Simulation summary

SrPdRuO6 (P312)
functional: HSE06 hybrid DFT
ion-clamped dielectric constant: 6.85
n: 2.62
n_max − n_min: 0.963
R (below Eg): 0.200
αe: 19.6 Å³ per formula unit

Cs1 Mo2 O8 V1 (P-3m1, No. 164)
functional: r2SCAN+U
magnetic moment per atom: 0.0 μB per atom

Au1 Fe2 Pd1 (P4/mmm, No. 123)
functional: r2SCAN meta-GGA
average Fe Bader charge: 0.61 e
average Pd Bader charge: -0.44 e
average Au Bader charge: -0.77 e

La1 Se3 Y1 (Pnma, No. 62)
functional: r2SCAN+rVV10
electron effective mass for density of states calculations: 0.43 m0
electron effective density of states (Nc) at room temperature: 7.1e+18 cm⁻³
energy distance from the lowest conduction band to the next: 0.45 eV
hole effective mass: 0.85 m0
mh* (DOS): 1.7 m0
effective density of states at the valence band edge at room temperature: 5.5e+19 cm⁻³

F12 P2 Pb1 (P-4m2, No. 115)
functional: r2SCAN+rVV10
heat of formation: -2.8 eV atom⁻¹

In1 Na5 O4 (P2/m, No. 10)
functional: SevenNet-l3i5 (machine-learned potential)
lowest ω_opt(Γ) (< 0 if imaginary): 19.99 cm-1

Co5 Pd3 (R3m, No. 160), (11-20) surface, 6.5 Å film
functional: GGA-PBEsol
magnetic moment per atom: 1.3 μB per atom

Ge1 Pd1 Sr1 (P2₁/c, No. 14)
functional: r2SCAN meta-GGA
heat of formation: -0.8 eV atom⁻¹

Ga2 Tb1 (P6/mmm, No. 191)
functional: r2SCAN meta-GGA
5d-projected electron count per Tb site in the occupied bands: 2.0
centroid of the occupied Tb 5d PDOS (EF = 0): -2.04 eV
4s-projected electron count per Ga site in the occupied bands: 0.9
centroid of the occupied Ga 4s PDOS (EF = 0): -7.24 eV
4p-projected electron count per Ga site in the occupied bands: 2.3
centroid of the occupied Ga 4p PDOS (EF = 0): -2.82 eV

Cr1 Ru5 Si4 (P4/mmm, No. 123)
functional: r2SCAN meta-GGA
remark: not the ground state; doubtful
spin polarization around the Fermi energy: 62.03 %

Hg2 Se1 Te1 (Pmn2₁, No. 31), (100) surface, 4.5 Å film
functional: HSE12
surface electron affinity χ: 3.6 eV

PbCdInCl5 (C2/c)
functional: r2SCAN+rVV10
heat of formation: -1.2 eV atom⁻¹

Fe9 Ga2 O12 (P-1, No. 2)
functional: r2SCAN+U
bulk modulus K: 171 GPa

Gd1 Rb1 Te2 (R-3m, No. 166)
functional: HSE06 hybrid DFT
computed E_gap: 1.7 eV

amorphous Ge15Se77Te8
functional: r2SCAN with HSE06's shift
remark: a learned potential made the glass; this method failed a lab check: Tauc gap, between like materials
computed Tauc-plot optical bandgap: 1.418 eV

In1 Mg3 N1 (Pm-3m, No. 221)
functional: GGA-PBEsol
bulk modulus K: 74 GPa

ThSe3 (P21/m)
functional: r2SCAN+rVV10
exfoliation energy normalised by in-plane area: 17.6 meV/Å^2
E_exfoliation: 53 meV per atom
monolayer E_vac − E_VBM: 6.30 eV

Au1 Cu1 Pd1 Ti1 (I-4m2, No. 119)
functional: r2SCAN meta-GGA
remark: metallic, and in good metals electrons carry most of the heat
ratio of bulk to shear moduli (K/G): 3.54
longitudinal elastic wave velocity (vl): 4.50 km/s
transverse acoustic velocity: 2.04 km/s
average acoustic velocity: 2.30 km/s
Debye temperature (ΘD): 279 K
minimum phonon thermal conductivity: 0.79 W/m·K

Sb₂Te₃ (antimony telluride) (R-3m, No. 166), (0001) surface
functional: DFT-LDA
surface formation energy: 0.2 J/m2

C22H12Br4FeO2S16 (P1)
functional: r2SCAN+rVV10
heat of formation: 0.0 eV atom⁻¹

Ba1 F4 Ge1 O1 (Pbcm, No. 57), at 300 K
functional: r2SCAN meta-GGA
cutoff frequency for 50% of the phonon heat transport in 100 nm grains: 62 cm-1
cutoff frequency for 90% of the phonon heat transport in 100 nm grains: 366 cm-1

K2 O8 Rb1 Sc1 V2 (P-3m1, No. 164)
functional: r2SCAN meta-GGA
main component Vzz of the EFG tensor at V: -2.50 ×10²¹ V/m²
η of the EFG at V: 0.00
absolute value of eQV_zz/h at the vanadium nucleus: 3.15 MHz
max. NQR freq. (V): 0.674 MHz

Ba1 O6 Pt1 Ru1 (P-31m, No. 162)
functional: GGA-PBEsol
computed E_gap: 0.0 eV

B2 Ba1 Ga2 O7 (Cmcm, No. 63), -1.5% biaxial strain in the (001) plane
functional: HSE06 hybrid DFT
longest Ba–neighbour distance in the first coordination sphere: 2.713 Å
strain perpendicular to the (001) plane: 1.091 %

Ce1 Hf7 O16 (P1, No. 1)
functional: HSE06 hybrid DFT
heat of formation: -3.6 eV atom⁻¹

ZnP₄ (zinc tetraphosphide) (P4₁2₁2, No. 92), n-type conduction
functional: HSE06 with spin–orbit coupling
largest ratio of power factor to scattering time at room temperature: 11 ×10¹⁰ W/(m K² s)
largest ratio of power factor to scattering time at 600 K: 35 ×10¹⁰ W/(m K² s)
largest ratio of power factor to scattering time at 900 K: 60 ×10¹⁰ W/(m K² s)

FrBrCl2 (R-3m)
functional: r2SCAN+rVV10
energy separation between the two highest valence bands: 0.00 eV

Fe1 Ni4 (I4/m, No. 87), (110) surface, outermost layer Ni, subsurface Ni and Fe
functional: r2SCAN meta-GGA
on-site magnetic moment μ of the outermost Ni atoms: 0.94 μ_B
on-site magnetic moment μ of the outermost Fe atoms: 3.10 μ_B

Pd6Zn (R-3m)
functional: r2SCAN meta-GGA
Pd 4d partial density of states at the Fermi level per eV per Pd atom: 1.24
Zn 3d partial density of states at the Fermi level per eV per Zn atom: 0.019

Ba2 Fe3 La1 O8 (P4/mmm, No. 123)
functional: r2SCAN+U shifted to the HSE06 gap
no(589 nm): 2.26
refractive index nc at 589 nm: 2.28

C₄H₇Cl₃O (P2₁/c, No. 14)
functional: HSE06 hybrid DFT
computed min. direct gap: 5.35 eV
computed band-gap energy (incl. SOC): 5.21 eV

MgV2Ga4 (I4/mmm)
functional: r2SCAN meta-GGA
logarithmic derivative of the magnetic moment with respect to volume: 1.40
modulus of hydrostatic compression: 99.2 GPa